Calculated properties

Rb$_{2}$ZnSnTe$_{4}$ in #121 by vdW-DF -> unit-cell volume 628.0 Å³, number of formula units Z 2, volume per atom 39.25 Å³
Rb$_{2}$Ga$_{7}$Te in #166 by r2SCAN+rVV10 -> unit-cell volume (hexagonal axes, 120 atoms) 3395 Å³
Zr10MoBi5 in I422 by r²SCAN -> unit-cell volume (Z = 2) 738.9 Å³
TlMg$_{24}$Cd$_{7}$PS$_{31}$ in #160 by r2SCANh -> unit-cell volume (hexagonal axes, 192 atoms) 4489 Å³
ZrOsSn in #189 by GGA-PBEsol -> unit-cell volume (Z = 3) 170.4 Å³
SrCo$_{2}$Ge$_{2}$O$_{7}$ in #31 by PBE+U -> unit-cell volume 351.8 Å³, number of atoms in the cell 24, volume per atom 14.66 Å³
HfS$_{2}$ in #137 by GGA-PBE -> unit-cell volume (Z = 2) 122.7 Å³
Nb$_{2}$O$_{5}$ in #55 by SevenNet-0+D3(BJ) (machine-learned potential) (remark: doubtful: it relaxed to a cell whose proportions differ from the given one's by over 8%) -> unit-cell volume (Z = 2) 237.2 Å³, volume per atom 16.94 Å³